DFT results

Compound, Space group, Theory, Result
Ca2InSn, Fm-3m, r²SCAN, 3d-projected local density of states at the Fermi level per eV per calcium atom 0.33; 5s-projected local density of states at the Fermi level per eV per indium atom 0.041; 5p-projected local density of states at the Fermi level per eV per indium atom 0.89; 5s-projected local density of states at the Fermi level per eV per tin atom 0.097; 5p-projected local density of states at the Fermi level per eV per tin atom 0.29
Ba2Mg3Ge4, C2/m, r²SCAN, bulk elastic modulus 47 GPa